r2SCAN gives MnO5V2 [Cmcm, no. 63] a formation energy per atom of -2.48 eV/atom.